First-principles data

## C22H36MnN6O12 [P-1]
r2SCAN+rVV10 results
electron mass (normal to the bc plane): 2.8 m_e
electron mass (along b): 5.1 m_e

## NaRhTe2 [P-3m1]
r2SCAN+rVV10 results
electron mass (in the ab plane): 0.24 m_e
electron mass (along c): 0.35 m_e

## C22H8F8 [P-1]
r2SCAN+rVV10 results
electron mass (at 8° from [011]): 5.6 m_e
electron mass (at 24° from the normal to the ac plane): 7.3 m_e

## ordered Mg0.75Cd0.25CO3 [R32]
DFT-r2SCAN results
electron mass (in the ab plane): 0.80 m_e
electron mass (along c): 1.9 m_e

## Fr2B2S5 [Cmcm]
r2SCAN+rVV10 results
electron mass (along a): 1.3 m_e
electron mass (along b): 1.9 m_e
electron mass (along c): 4.3 m_e

## Ac2BaH8 [Immm]
DFT-r2SCAN results
electron mass (along a): 0.69 m_e
electron mass (along b): 1.3 m_e
electron mass (along c): 2.7 m_e

## C7H3ClN4 [P21/c]
r2SCAN+rVV10 results
electron mass (at 10° from the normal to the ab plane): 2.3 m_e
electron mass (along b): 2.8 m_e
electron mass (at 10° from a): 23 m_e

## ClH3Ra2 [P-3m1]
DFT-r2SCAN results
electron mass (in the ab plane): 0.74 m_e
electron mass (along c): 0.38 m_e

## NNa3O9P3Ti [P1]
r2SCAN+U results
electron mass (at 12° from [110]): 34 m_e
electron mass (at 12° from [1−10]): 35 m_e

## Ag4TiS4 [I-42m]
DFT-r2SCAN results
electron mass (in the ab plane): 1.0 m_e
electron mass (along c): 4.1 m_e

## Br8Li2PbPu [P-1]
r2SCAN+rVV10 results
electron mass (at 23° from the normal to the ac plane): 5.7 m_e
electron mass (at 18° from a): 27 m_e

## Cs2O8P2V [Pnma]
r2SCAN+U results
electron mass (along c): 14 m_e
electron mass (along b): 15 m_e
electron mass (along a): 48 m_e